Computed values

Task: estimate the SCAN result for Hg3BeSTe3 (Amm2, No. 38).
Answer: formation energy -0.21 eV/atom

Task: estimate the r2SCAN+U result for Mn3OF5 (P1, No. 1).
Answer: formation energy -2.72 eV/atom